{"formula": "rhombohedral EuCo2(AsO4)2", "sg": "R-3, #148", "xc": "r2SCAN+U", "unit-cell volume (hexagonal axes) [Å³]": 474.2, "number of formula units Z": 3}